HSE06 run on intermetallic PdCu4Ag [#216] finished: calculated electronic band gap = 0.0 eV
HSE06 run on CaCu4P2 (calcium copper phosphide) [#166] finished: calculated electronic band gap = 0.0 eV
BLYP run on NaScAs2O7 [#5] finished: calculated electronic band gap = 2.9 eV
LDA run on zinc-blende InP [F-43m] finished: calculated electronic band gap = 0.3 eV; vs expt.: band gap = 1.35 eV (300 K)
r2SCAN run on A-type thulium oxyorthosilicate (remark: 4f levels left out) finished: calculated electronic band gap = 5.5 eV
HSE06 run on Cu3Mn3Se8 (copper manganese selenide) [#166] finished: calculated electronic band gap = 0.0 eV
HSE06 run on BaAg2ZnF6 (barium silver zinc fluoride) [#14] finished: calculated electronic band gap = 3.9 eV
DD-r²SCANH run on RbCuWO4 (rubidium copper tungsten oxide) [#82], (001)-plane biaxial strain: -3% finished: calculated electronic band gap = 4.3 eV
DD-RSH-CAM with spin-orbit coupling run on SrCdZn2S4 (strontium cadmium zinc sulfide) [#121] finished: calculated electronic band gap = 3.5 eV
r²SCAN+D3(BJ) run on YAlO3 (yttrium orthoaluminate) [#62] finished: calculated electronic band gap = 6.3 eV
r2SCAN run on Ti3GaC (titanium gallium carbide) [#127], (101) slab, 11.8 Å thick film finished: calculated electronic band gap = 0.0 eV
r2SCAN run on CsRbGaAlSe4 [#5] finished: calculated electronic band gap = 3.0 eV
r2SCAN run on V2FeNiGe2 (vanadium iron nickel germanide) [#115] finished: calculated electronic band gap = 0.3 eV
HSE06 run on Ag8Te3Se [#1] finished: calculated electronic band gap = 0.6 eV
HSE06 run on SrFe4O8 (strontium iron oxide) [#2] finished: calculated electronic band gap = 1.6 eV
r2SCAN run on Na2MnSb2S6 [#12] finished: calculated electronic band gap = 0.0 eV
HSE06 run on Al2NP [#26], uniaxial strain ε = -1.5% along [010] finished: calculated electronic band gap = 1.5 eV
OFR2 run on Ga4NAs3 [#25], same cell size and shape as Ga4NP3 finished: calculated electronic band gap = 0.0 eV
LDA run on VC [P-6m2] finished: calculated electronic band gap = 0.0 eV; vs expt.: VC (NaCl type, Fm-3m): band gap = 0 eV (a metal, no gap)
HSE06 run on SrPb5Te6 (strontium lead telluride) [#12] finished: calculated electronic band gap = 1.5 eV
HSE06 run on RuMo2Te4 (ruthenium molybdenum telluride) [#2] finished: calculated electronic band gap = 0.4 eV
r2SCAN run on intermetallic Ni2Pt [#62] finished: calculated electronic band gap = 0.0 eV
HSE06 run on MgMn2(PO4)2 [#15] finished: calculated electronic band gap = 4.8 eV
r2SCAN run on intermetallic YMgAl4 [#164] finished: calculated electronic band gap = 0.0 eV
LDA run on Y2Cu2Te (yttrium copper telluride) [#187] finished: calculated electronic band gap = 0.0 eV
HSE06 run on Na2AgMgBr5 (sodium silver magnesium bromide) [#36] finished: calculated electronic band gap = 3.9 eV
HSE06 run on Ba2UBe2P4 (barium uranium beryllium phosphide) [#12] finished: calculated electronic band gap = 0.0 eV
r²SCAN+U run on MnVO4·H2O [#15] finished: calculated electronic band gap = 1.7 eV
r2SCAN run on W4IrPt3 [Fmm2], +1.6% uniaxial strain along [010], other dimensions held finished: calculated electronic band gap = 0.0 eV
rVV10 run on C14H12N2Se4 [#2], external pressure of 2 GPa finished: calculated electronic band gap = 0.3 eV
r2SCAN run on double perovskite Sr2ErRuO6 (remark: 4f levels left out) finished: calculated electronic band gap = 1.1 eV
r²SCAN+U run on AgPbFeF6 [P42nm] finished: calculated electronic band gap = 2.2 eV